Task: estimate the r2SCAN + spin-orbit coupling result for C13H23BN2 (P2_1, No. 4).
Answer: VB spin splitting 0.00 meV and CB spin splitting 0.00 meV

Task: estimate the r2SCAN + spin-orbit coupling result for Ce2YTiN5 (Cmc2_1, No. 36).
Answer: VB spin splitting 0.00 meV, linear-in-k valence-band spin-splitting parameter 0.09 eV Å and CB spin splitting 8 meV